Computed values

Rb2SnIBr5 (I4mm, No. 107) was studied in r2SCAN+rVV10, where its electron band mass equals 0.32 m₀.